| compound | space group | case | method | remark | result |
|---|---|---|---|---|---|
| MgZn3Si2O8 | Imm2 | Au substituting for Mg (Au_Mg), 1 in 4 | GGA-PBEsol | - | net μ_spin per cell 1 μ_B; max. atomic spin moment ms 0.245 μ_B |
| InNbF6(100) | Fm-3m | outermost layer F, subsurface InNbF4 | r²SCAN | - | surface relaxation Δz of the outer F atoms (relative to the slab center, outward positive) -0.31 Å |
| Ba4Cu2O7 | P21/c | temperature: 300, mass of: Ba, mass: 87.6 | Boltzmann equation in r²SCAN+U, with Ba's mass set to 87.6 | - | fraction of κL due to wave-like tunneling at 300 K from the r2SCAN+U Boltzmann transport equation with one element's atomic mass altered 8.22 %; ratio of four-phonon to total scattering for heat-transporting modes at T = 300 K in an r2SCAN+U BTE calculation with the mass of one atomic species altered 5.1 %; Λ50 at 300 K (phonon BTE, r2SCAN+U, mass of one element changed) 35.2 nm; a-axis lattice thermal conductivity at 300 K (BTE, r2SCAN+U, atomic mass of one element modified) 4.16 W/(m·K); κph along b (300 K, Peierls–Boltzmann equation, r²SCAN+U, mass substitution on one element) 3.97 W/(m·K); κL along c at 300 K (r2SCAN+U BTE, modified mass for one element) 4.05 W/(m·K) |
| Hf2O | P-3m1 | - | GGA-PBEsol | - | bulk resistivity × MFP, basal plane 25.38 10⁻¹⁶ Ω m²; ρλ along the c-axis 10.79 10⁻¹⁶ Ω m² |
| CuZn2GaS4 | I-4 | - | GGA-PBEsol | - | E_form -0.7 eV/atom |
| film of CaMg2Sb2(0001) on SnO2(100) | - | - | r²SCAN+rVV10 | - | interface separation energy 1.14 J m⁻²; shortest film–substrate distance 1.95 Å; interfacial dipole shift -1.96 eV |
| Sc6Co5Al7 | P63/mcm | - | r²SCAN | - | Sc 3d contribution to N(EF) in states per eV per Sc atom 0.64; Co 3d contribution to N(EF) in states per eV per Co atom 0.81; Al 3p contribution to N(EF) in states per eV per Al atom 0.35 |
| IGZO | P2/m | Hf substituting for In neighboring H at an interstitial site (Hf_In–H_i), an ordered alloy | HSE | shallow levels aren't counted | lowest-energy charge state throughout the bandgap 2 e |
| Ba2SeO5 | I4mm | - | r²SCAN | - | average electron effective mass 0.68 m_e |
| NaV2Br6 | C2/m | - | r²SCAN+U+rVV10 | - | Bader volume averaged over Na sites 9.6 Å³; Bader volume averaged over V sites 11.1 Å³; Bader volume averaged over Br sites 34.9 Å³ |
| AgSeO4 | P21/c | - | r²SCAN+rVV10 | - | calculated band gap 0.4 eV |
| Tl5SbSe6 | C2/m | - | r²SCAN+rVV10 | - | DOS at the Fermi level 0.18 per eV per atom |